DFT results

Within r2SCAN+rVV10, AsP<sub>3</sub> (No. 11) is found to have a mass density of 3.37 g/cm3, an E<sub>compound</sub> − E<sub>competing</sub> phases of 30 meV/atom and a cohesive energy (E<sub>coh</sub>) of 3.40 eV atom⁻¹.
the scandium tantalum oxide ScTa<sub>3</sub>O<sub>6</sub> (No. 148) was studied in r²SCAN, where its mass density equals 8.37 g/cm3, its E<sub>compound</sub> − E<sub>competing</sub> phases equals 69 meV/atom, its cohesive energy (E<sub>coh</sub>) equals 7.39 eV atom⁻¹ and its electronic density of states at the Fermi level N(E<sub>F</sub>) equals 0.13 per eV per atom.
Within r2SCAN+rVV10, Rb<sub>4</sub>RhSCl<sub>12</sub> (No. 123) is found to have a mass density of 3.20 g/cm3.
Within r²SCAN, Fe<sub>56</sub>Nb<sub>16</sub>Ta<sub>12</sub>Si<sub>16</sub> glass (at.%) (remark: a learned potential made the glass) is found to have a ρ of 8.84 g/cm3.
Within r2SCAN+rVV10, the magnesium tungsten selenide Mg<sub>2</sub>WSe<sub>5</sub> (No. 1) is found to have a mass density of 5.72 g/cm3, an E<sub>compound</sub> − E<sub>competing</sub> phases of 58 meV/atom and a cohesive energy (E<sub>coh</sub>) of 4.11 eV atom⁻¹.
Within r2SCAN+rVV10, the lanthanum palladium antimonide La<sub>6</sub>PdSb<sub>2</sub> (No. 189) is found to have a mass density of 6.96 g/cm3.
InNb3O9 (P21/m) was studied in r²SCAN, where its mass density equals 5.70 g/cm3, its E<sub>compound</sub> − E<sub>competing</sub> phases equals 63 meV/atom and its cohesive energy (E<sub>coh</sub>) equals 6.29 eV atom⁻¹.
Within r²SCAN, tantalum monofluoride (TaF) (No. 166) is found to have a mass density of 11.50 g/cm3, an E<sub>compound</sub> − E<sub>competing</sub> phases of 213 meV/atom, a cohesive energy (E<sub>coh</sub>) of 6.30 eV atom⁻¹ and an electronic density of states at the Fermi level N(E<sub>F</sub>) of 0.16 per eV per atom.
Within r2SCAN+rVV10, (Al<sub>2</sub>O<sub>3</sub>)<sub>0.361</sub>(TiO<sub>2</sub>)<sub>0.639</sub> glass (remark: a learned potential made the glass) is found to have a ρ of 3.532 g/cm3, a Young's modulus (Y) of 137.392 GPa, a mean cation coordination number of 5.090, an average bond length of 1.879 angstrom and an energy of formation of -3.253 eV atom⁻¹.
Within rev-vdW-DF2, antimony arsenide (SbAs) (No. 166) is found to have a mass density of 5.86 g/cm3 and an electronic density of states at the Fermi level N(E<sub>F</sub>) of 0.17 per eV per atom. When SbAs (allemontite, R-3m) is measured, the density is 6 g/cm³.
the rubidium copper oxide RbCuO<sub>2</sub> (No. 63) was studied in r2SCAN+U, where its mass density equals 3.87 g/cm3 and its E<sub>compound</sub> − E<sub>competing</sub> phases equals -32 meV/atom.
V3O7 (Pmmn) was studied in r²SCAN, where its mass density equals 3.54 g/cm3, its E<sub>compound</sub> − E<sub>competing</sub> phases equals 40 meV/atom and its cohesive energy (E<sub>coh</sub>) equals 5.88 eV atom⁻¹. When V3O7 (C2/c) is measured, the density is 3.61 g/cm³.
(Al<sub>2</sub>O<sub>3</sub>)<sub>0.372</sub>(SiO<sub>2</sub>)<sub>0.54</sub>(P<sub>2</sub>O<sub>5</sub>)<sub>0.088</sub> glass was studied in r2SCAN+rVV10 (remark: a learned potential made the glass), where its ρ equals 2.61 g/cm3.
PrFe<sub>2</sub>SiGe (No. 63) was studied in GGA-PBEsol, where its mass density equals 7.679 g/cm3, its mean NN distance equals 2.425 angstrom, its unit-cell parameter a equals 5.651 angstrom, its b equals 9.578 angstrom, its c equals 5.647 angstrom and its mean bond length between the Fe site and its 4 nearest neighbours equals 2.282 angstrom.
Ti2Mn3Ga (P63/mmc) was studied in r²SCAN, where its mass density equals 6.26 g/cm3, its cohesive energy (E<sub>coh</sub>) equals 3.88 eV atom⁻¹ and its electronic density of states at the Fermi level N(E<sub>F</sub>) equals 0.81 per eV per atom.
the zirconium tin selenide ZrSnSe<sub>4</sub> (No. 164) was studied in r2SCAN+rVV10, where its mass density equals 5.60 g/cm3, its E<sub>compound</sub> − E<sub>competing</sub> phases equals 0 meV/atom and its cohesive energy (E<sub>coh</sub>) equals 4.38 eV atom⁻¹.
Within r2SCAN0, Mg8Sc15RhO32 (R-3m) is found to have a mass density of 3.76 g/cm3 and an E<sub>compound</sub> − E<sub>competing</sub> phases of 44 meV/atom.
Within r2SCAN+rVV10, Zn2InSbN4 (Pmn21) is found to have a mass density of 6.58 g/cm3, an E<sub>compound</sub> − E<sub>competing</sub> phases of 11 meV/atom and a cohesive energy (E<sub>coh</sub>) of 3.58 eV atom⁻¹.
Within r²SCAN, the lanthanum gold tantalum oxide La<sub>8</sub>AuTa<sub>7</sub>O<sub>32</sub> (No. 1) is found to have a mass density of 7.80 g/cm3, an E<sub>compound</sub> − E<sub>competing</sub> phases of 40 meV/atom and a cohesive energy (E<sub>coh</sub>) of 7.04 eV atom⁻¹.
Within r²SCAN, Cd<sub>4</sub>OS<sub>3</sub> (No. 215) is found to have a mass density of 5.13 g/cm3, an E<sub>compound</sub> − E<sub>competing</sub> phases of 68 meV/atom and a cohesive energy (E<sub>coh</sub>) of 2.85 eV atom⁻¹.
Within r²SCAN, Ti<sub>6</sub>BN<sub>3</sub> (No. 11) is found to have a mass density of 4.96 g/cm3, an E<sub>compound</sub> − E<sub>competing</sub> phases of 98 meV/atom, a cohesive energy (E<sub>coh</sub>) of 6.23 eV atom⁻¹ and an electronic density of states at the Fermi level N(E<sub>F</sub>) of 0.51 per eV per atom.
LaLuNb2O8 (Cm) was studied in r²SCAN, where its mass density equals 6.503 g/cm3, its mean NN distance equals 1.993 angstrom, its unit-cell parameter a equals 14.93 angstrom, its b equals 3.890 angstrom, its c equals 5.522 angstrom and its β angle of the conventional unit cell equals 91.84 deg.
Pb<sub>3</sub>CdSe<sub>2</sub>Te<sub>2</sub> (No. 166) was studied in r²SCAN, where its mass density equals 7.872 g/cm3, its mean NN distance equals 3.084 angstrom, its unit-cell parameter a equals 4.405 angstrom, its c equals 43.20 angstrom and its mean bond length between the Cd site and its 6 nearest neighbours equals 2.938 angstrom.
NaInSn<sub>2</sub> intermetallic (No. 19) was studied in r²SCAN, where its mass density equals 5.19 g/cm3, its E<sub>compound</sub> − E<sub>competing</sub> phases equals 2 meV/atom and its cohesive energy (E<sub>coh</sub>) equals 2.71 eV atom⁻¹.